Computed values

BaGa2SiO6 (space group C2/c) by DFT-r2SCAN → vib. free energy (50 K) 74 meV/atom, vib. free energy (100 K) 72 meV/atom, vib. free energy (200 K) 61 meV/atom, vib. free energy (298 K) 44 meV/atom, vib. free energy (600 K) -46 meV/atom, vib. free energy (1000 K) -217 meV/atom